Computed values

Al4CSO3 [Cmc21] / DFT (LDA) / formation energy referenced to the Cmc21 phases of Al₄CO₄ and Al₄CS₄ -33.94 meV atom⁻¹